DFT results

formula, space group, case, theory, remark, result
tungsten titanium oxide WTi₂O₆, P-31m, "(10-10) surface, film 4.3 angstroms in thickness", HSEsol, -, maximum site-projected spin moment 0.505 μB
Rb₂Cd₂OSe₂, C2/m, "neutral vacancy on the Cd sublattice, 28-site supercell, all Δμ = 0 relative to the elemental phases", GAM, doubtful: it includes the strain energy of another functional's geometry, energy of formation 2.87 eV
Sm₃AgSiS₇, P6₃, temperature: 300 K, r²SCAN, -, frequency below which phonons contribute 50% of κL in 100 nm grains 51 1/cm; frequency below which phonons contribute 90% of κL in 100 nm grains 105 1/cm
Lu₂SiSe, R-3m, -, PET-OMAD-S (machine-learned potential), -, lowest zone-centre optic mode frequency (negative when imaginary) 88.44 1/cm
CuMn2O5, C2/c, -, r2SCAN+U, -, heat of formation -1.50 eV atom⁻¹
intermetallic Ca₂Zn₂Al₃, C2/m, -, r²SCAN, -, cell volume per atom 20.6 Å³/atom
AgMgAsO₄, I-4, Si dopant on an As site, r2SCAN with HSE06 band edges, further charges may be stable, "zero-phonon line (ZPL) for electron capture at q = 0 1.47 eV; relaxation energy E_rel (electron capture, initial charge 0) 1.17 eV; mean energy of the phonons coupled to electron capture by a center of charge 0 52 meV; configuration-coordinate crossing-point barrier for electron capture by the 0 charge state 0.02 eV"
strontium cobalt phosphide SrCo₅P₃, Cmcm, -, r²SCAN, -, density of states at the Fermi level 0.35 per eV per atom
rubidium plutonium selenide Rb₂PuSe₃, C2/m, -, r2SCAN+rVV10, the magnetic order is undecided, total magnetic moment per atom 0.67 μB per atom
strontium gold germanide Sr₃Au₂Ge₄, C2/m, -, r²SCAN, "metallic, and in good metals electrons carry most of the heat", ratio of bulk to shear moduli (K/G) 1.69; vl 3.90 km/s; S-wave velocity VS 2.24 km/s; Debye sound velocity vD 2.49 km/s; Debye temperature 252 K; minimum phonon thermal conductivity 0.54 W/(m K)
strontium titanium oxide SrTi₂O₅, C2, -, r²SCAN, -, E_hull 11 meV/atom; atomisation energy per atom 6.57 eV atom⁻¹; density 4.47 g/cm³
SrZnOSe, P6₃mc, -, rev-vdW-DF2, -, total magnetic moment per atom 0.00 μB per atom
barium calcium bismuth bromide BaCaBiBr, R-3m, -, PET-OMat-S (machine-learned potential), -, heat of formation -1.45 eV atom⁻¹
ordered In₀.₅Ga₀.₂₅Al₀.₂₅Sb₀.₅As₀.₅, Cm, superlattice with a 4 + 4 repeat, r²SCAN, -, heat of formation -0.31 eV atom⁻¹
CaLu2O4, Fd-3m, -, r²SCAN, -, electron DOS mass mde 0.42 m0; NC (300 K) 6.7e+18 cm^-3; CB1–CB2 separation 0.43 eV; mh 3.4 m0; hole density-of-states effective mass 19 m0; effective density of states for holes at room temperature 2e+21 cm^-3
Y4InSn3, Pmm2, -, r²SCAN, -, mean net atomic charge of Y from Bader analysis 1.54 e; mean net atomic charge of In from Bader analysis -1.40 e; mean net atomic charge of Sn from Bader analysis -1.59 e
intermetallic Ir₃Rh₂, I4/mmm, "Co dopant on a Rh site, on 1 of 10 sublattice sites", HSEsol, doubtful, M_tot per cell 3.317 μB
CaNiCN, P4/nmm, -, GGA-PBEsol, -, cell volume per atom 10.8 Å³/atom
potassium chromium chloride K₅CrCl₈, Cmmm, -, r2SCAN+U+rVV10 shifted to the HSE06 gap, -, absorption threshold for vertical transitions at α = 1 μm⁻¹ 4.57 eV; theoretical energy difference ΔE (absorption onset minus band gap) 0.30 eV; absorption threshold for vertical transitions at α = 10 μm⁻¹ 4.79 eV; α_dir(589 nm) 0.00 per μm; ideal solar cell efficiency for a 0.5 μm thick absorber with direct absorption only 0.0 %
Mn3Sn(PO4)4, Pm, -, r2SCAN+U, -, C11 95.4 GPa; C12 3.3 GPa; C13 24.6 GPa; C22 160 GPa; C23 -6.6 GPa; C33 116 GPa
NaSrSb, F-43m, on the lattice of NaSrAs, DD-PBE0, -, theoretical lowest direct bandgap 2.380 eV
tetragonal Ni₂B(211)/tetragonal HfSiS(001) stack, -, -, r2SCAN+rVV10, -, work of interfacial separation 1.51 J m⁻²; closest atomic contact across the interface 2.14 angstrom; interfacial contact potential 0.569 eV
CaCu3O4, Cmmm, at 300 K, r²SCAN, -, cubic anharmonic force as a percentage of the harmonic force at classical thermal displacements 20; percentage share of four-phonon interactions in the scattering of heat-conducting phonons 13; tunnelling contribution as a percentage of thermal conductivity 9
Na₂Cu₅Si₄O₁₄, P-1, -, r2SCAN+U, -, heat of formation -2.07 eV atom⁻¹